Task: estimate the HSE06 hybrid DFT result for triclinic PdSiBr7 in P-1, No. 2.
Answer: calculated least direct gap 1.13 eV